DFT results

compound  space group  method  result
CoFe  P-3m1  EAM (force field)  volume of the unit cell (Z = 2) 45.37 Å³
SrPtP2  Cmcm  r2SCAN  cell volume (Z = 4) 339.0 Å³
Cs3AuTe  Cmc2_1  PBE  conventional cell volume 1126 Å³; number of atoms in the cell 20
Sr3YAl8  P3m1  PET-OMat-S (machine-learned potential)  volume of the unit cell (Z = 1) 274.2 Å³